Computed values

Q: What does r2SCAN meta-GGA give for CaV2O6 [C2/m, No. 12]?
A: The stabilization energy due to electron self-trapping is 0.58 eV, the electron polaron level depth (E_CBM − ε_pol) is 1.39 eV and the activation energy for electron hopping is 0.16 eV.